At the r²SCAN+U level, Ga2Cr4O9 (No. 165) shows a net magnetization of 0.00 μB/atom.
At the r²SCAN+rVV10 level, VSnGe (No. 153) shows a net magnetization of 0.32 μB/atom.
According to r²SCAN+rVV10, Ba2RuTaO6 (No. 225) has a net magnetization of 0.10 μB/atom.
According to DFT (r2SCAN), TiTaCr (No. 38) has a net magnetization of 0.21 μB/atom.
At the r²SCAN+rVV10 level, CoVSe2 (P-4m2) shows a net magnetization of 0.00 μB/atom.
According to r²SCAN+U+rVV10, Cs2NaVCl6 (No. 225) has a net magnetization of 0.20 μB/atom.
At the DFT (r2SCAN) level, BiMnSnO6 (P42nm) shows a net magnetization of 0.00 μB/atom.
At the DFT (r2SCAN) level, IrPd3Pt4 (No. 139) shows a net magnetization of 0.00 μB/atom.
At the DFT (r2SCAN) level, ScC (No. 62) shows a net magnetization of 0.00 μB/atom.
At the DFT (r2SCAN) level, SrB2O4 (Pbcn) shows a net magnetization of 0.00 μB/atom.
At the DFT (PBEsol) level, VTc2Si (No. 123) shows a net magnetization of 0.00 μB/atom.
According to DFT (r2SCAN), Mn3Pt7 (No. 12) has a net magnetization of 0.00 μB/atom.
At the hybrid DFT (HSE06) level, Rh2Co3Ni (C2/m) (-1% uniaxial strain along [001]) shows a net magnetization of 1.54 μB/atom.
According to hybrid DFT (HSE06), CdZr2O5 (No. 63) has a net magnetization of 0.00 μB/atom.
At the DFT (r2SCAN) level, NbCo8 (No. 139) shows a net magnetization of 1.35 μB/atom.
According to hybrid DFT (HSE06), Cs2KMoBr6 (No. 225) has a net magnetization of 0.30 μB/atom.